Computed values

formula; symmetry; case; theory; result
cubic perovskite potassium tantalum oxide; -; -2% (110) biaxial strain; MACE-MPA-0 (machine-learned potential); "E(ε) − E(0) 12.06 meV atom⁻¹; average in-plane stress (tensile positive) -7.587 GPa"
CaPt2; P63/mmc; -; r2SCAN; E_form -0.96 eV per atom
MgBaSe₂; Pnma, no. 62; -; r²SCAN+rVV10; "absolute value of the nuclear quadrupole coupling constant of magnesium 4.31 MHz; highest nuclear quadrupole resonance frequency of magnesium 1.19 MHz"
Cs₂W₃O₁₂Te; P6₃, no. 173; -; r2SCAN; theoretical bandgap energy 3.20 eV